Calculated properties

We ran HSE06 on the Ge/Si(110) heterostructure with an interfacial Ge or Si atom replaced by Ga (1.59×10¹⁴/cm²) and found that its segregation energy relative to bulk silicon is -0.52 eV, its segregation energy relative to bulk germanium is 0.07 eV and its solute energy difference (germanium interior minus silicon interior) is -0.59 eV.

We ran HSE06 on Ge in place of Al or Ga at the interface of Al0.25Ga0.75As on GaAs(001) (1.56×10¹⁴ per cm²) and found that its interface segregation energy with respect to a bulk-like site in GaAs is -0.02 eV, its interface segregation energy with respect to a bulk-like site in Al0.25Ga0.75As is -0.01 eV and its impurity transfer energy from bulk GaAs to bulk Al0.25Ga0.75As is -0.02 eV.

We ran r²SCAN on O_As substitutional defect at the interface between Pt(001) and GaAs(001) (0.78×10¹⁴/cm²) (remark: the reference site may not be converged; an idealized interface; this method failed its lab check on Si and Ge) and found that its interface segregation energy with respect to a bulk-like site in GaAs is -1.76 eV.

We ran r²SCAN on C substituting for Si at the type-B CoSi2(111)/Si(111) interface (0.65×10¹⁴/cm²) (remark: another sort of site lies lower; a nearly equal site gives another shift; the contact is strongly strained; an idealized interface; this method failed its lab check) and found that its segregation energy relative to bulk silicon is 0.04 eV and its interface segregation energy with respect to a bulk-like site in CoSi2 is -1.78 eV.

We ran r²SCAN on Ni impurity at the Pt site of the PtSi(110)/Si(111) heterointerface (0.65×10¹⁴/cm²) (remark: an idealized interface; this method failed its lab check) and found that its interface segregation energy with respect to a bulk-like site in PtSi is 0.12 eV and its dopant-induced shift of the electron Schottky barrier is 0.01 eV.

When Ge-for-Si substitution at the abrupt interface of SiO2 with (110)-oriented Si (0.8×10¹⁴/cm²) is calculated with r²SCAN (remark: an idealized interface; this method failed its lab check), the segregation energy relative to bulk silicon is -0.05 eV and the ΔV_dopant (electron energy, SiO2 − Si) is -0.02 eV.

We ran r²SCAN on Sb_Ge or Sb_Si at the Si0.5Ge0.5/Si(110) interface (0.6×10¹⁴/cm²) (remark: the alloy is an ordered stand-in) and found that its segregation energy relative to bulk silicon is 0.01 eV and its interface segregation energy with respect to a bulk-like site in Si0.5Ge0.5 is 0.04 eV.

When Cl as an interstitial at the interface of PtSi(001) on Si(001) (0.84×10¹⁴ per cm²) is calculated with r²SCAN (remark: another sort of site lies lower; an idealized interface; this method failed its lab check), the segregation energy relative to bulk silicon is -3.17 eV, the interface segregation energy with respect to a bulk-like site in PtSi is -4.56 eV and the dopant energy difference (PtSi interior minus Si interior) is 1.38 eV.

When Si in place of Ge at the interface of GaAs on Ge(001) (1.55×10¹⁴ per cm²) is calculated with r²SCAN, the segregation energy relative to bulk germanium is -0.07 eV and the change in ΔEv and ΔEc (GaAs − Ge) is -0.03 eV.

When the Ge/Si(110) heterostructure with an interfacial Ge or Si atom replaced by Pb (0.8×10¹⁴/cm²) is calculated with r²SCAN, the segregation energy relative to bulk silicon is 0.00 eV, the segregation energy relative to bulk germanium is -0.02 eV and the band alignment shift δ(E_Ge − E_Si) is -0.01 eV.

We ran r²SCAN on Ga- or In-site Sc at the In0.25Ga0.75As-on-GaAs(001) interface (1.56×10¹⁴/cm²) and found that its interface segregation energy with respect to a bulk-like site in GaAs is -0.28 eV, its interface segregation energy with respect to a bulk-like site in In0.25Ga0.75As is 0.05 eV, its impurity transfer energy from bulk GaAs to bulk In0.25Ga0.75As is -0.33 eV and its change in the band discontinuities ΔEv and ΔEc (In0.25Ga0.75As minus GaAs) is 0.01 eV.

When interfacial As-site S in the Al0.5Ga0.5As/GaAs(001) heterostructure (0.78×10¹⁴/cm²) is calculated with r²SCAN, the interface segregation energy with respect to a bulk-like site in GaAs is -0.16 eV and the interface segregation energy with respect to a bulk-like site in Al0.5Ga0.5As is 0.01 eV.

We ran r²SCAN on the H interstitial at the interface between Si0.75Ge0.25 and the Si(110) substrate (1.19×10¹⁴/cm²) (remark: the alloy is an ordered stand-in) and found that its segregation energy relative to bulk silicon is 0.00 eV, its interface segregation energy with respect to a bulk-like site in Si0.75Ge0.25 is -0.02 eV and its dopant energy difference (Si0.75Ge0.25 interior minus Si interior) is 0.01 eV.

When TiGe2(010)/Ge(001) contact with Sn dopant atoms on interfacial Ge sites (1.24×10¹⁴/cm²) is calculated with HSE06 (remark: the contact is strongly strained; an idealized interface; the same calculation in r2SCAN failed its lab check), the segregation energy relative to bulk germanium is -0.32 eV, the interface segregation energy with respect to a bulk-like site in TiGe2 is -0.35 eV and the dopant energy difference (TiGe2 interior minus Ge interior) is 0.04 eV.